First-principles data

compound; space group; method; remark; result
Al3Y3La3LiSe14; P3, no. 143; r2SCAN+rVV10; -; total magnetic moment per formula unit 0.00 μB
CrTiO4H; Pmc21, no. 26; r2SCAN+U; -; magnetic moment 0.00 μB per formula unit
RbCsI2; P4/mmm, no. 123; DFT-r2SCAN; -; net magnetic moment 0.00 μB per formula unit
BaNiAlSi2; R3m; DFT-r2SCAN; -; total spin moment 0.00 μB per formula unit
Ni3Co; Pmmn, no. 59; DFT-r2SCAN; -; magnetic moment per formula unit 4.05 μB
Pd3Ir5Sc8Ba2; I4/mmm, no. 139; DFT-PBEsol; -; net magnetic moment 0.00 μB per formula unit
SnVSe2S2; P3m1, no. 156; r2SCAN+rVV10; another spin order may be lower; net magnetic moment 1.03 μB per formula unit
PtIrNiCr; Pmmm, no. 47; r2SCAN+rVV10; another spin order may be lower; total magnetization per formula unit 2.93 μB
MnHfSe4; P2/m; r2SCAN+rVV10; -; magnetic moment per formula unit 0.00 μB
TaAgF6; P42/mcm, no. 132; DFT-r2SCAN; -; magnetic moment 0.00 μB per formula unit
Ti8CdPb7O24; P4mm, no. 99; B3LYP; -; total magnetic moment per formula unit 0.00 μB
ZnNaGe; P63/mmc, no. 194; DFT-r2SCAN; -; magnetic moment 0.00 μB per formula unit
Rh3Fe; Pm-3m, no. 221; DFT-PBE; -; net moment per formula unit 0.00 μB
Co2LaAsN; Cmcm, no. 63; DFT-r2SCAN; -; total magnetic moment 0.00 μB/formula unit
SnMn3; P63/mmc, no. 194; DFT (LDA); other calculations of this phase find no net moment; magnetic moment per formula unit 4.33 μB
CoLiNaO2; P21/c, no. 14; DFT-r2SCAN; -; magnetic moment 0.00 μB/formula unit